When Ra2GdTaO6 (space group Fm-3m) is calculated with r²SCAN, the ΔE_hull is 0.0 meV per atom, the cohesive energy Ec is 6.56 eV atom⁻¹, the ρ_calc is 9.27 g/cm3 and the ΔHf (incl. SOC) is -3.363 eV atom⁻¹.